According to r²SCAN, Y2CN2O2 [#164] ((0001) in-plane biaxial strain of +1.5%) has a strain component in the direction normal to (0001) of -1.059 %.